## KCo2Se2 [I4/mmm]
r2SCAN results
calculated least direct gap slope with log volume: 0.83 eV
log moment slope with log volume: 0.26
hydrostatic bulk modulus: 40.4 GPa

## C14H10N6 [P-1]
r2SCAN+rVV10 results
calculated least direct gap slope with log volume: 0.51 eV
hydrostatic bulk modulus: 13.1 GPa